Calculated properties

Crystal; Symmetry; Theory; Intensity reflection coefficient at 450 nm [%]; Intensity reflection coefficient at 550 nm [%]; Intensity reflection coefficient at 633 nm [%]; Intensity reflection coefficient at 650 nm [%]
SrMg4; I4/m; DFT-r2SCAN; 77; 80; 81; 81
ZrTa2Ru; Immm; DFT-r2SCAN; 60; 60; 61; 61
AgGaAl6; P4/mmm; DFT-r2SCAN; 90; 90; 91; 91
Zr3AuN; Cmcm; DFT-r2SCAN; 46; 57; 55; 55
La3NiPt2Zn3; P-62m; DFT-r2SCAN; 48; 51; 57; 58
Ba3YTe4; Cmmm; r²SCAN+rVV10; 25; 17; 14; 13
HfZr4Cu; P4/mmm; DFT-r2SCAN; 54; 55; 61; 62
ZrPdZn4; P6/mmm; DFT-r2SCAN; 46; 53; 51; 51
AuNbS2; P63/mmc; DFT-r2SCAN; 33; 39; 42; 43
ZrGaGe; Cmcm; DFT-r2SCAN; 55; 53; 49; 49
Sn5Sb4Se; I4/mmm; r²SCAN+rVV10; 78; 79; 78; 78
Ba2Pt6ZnB; R-3m; DFT-r2SCAN; 50; 51; 53; 52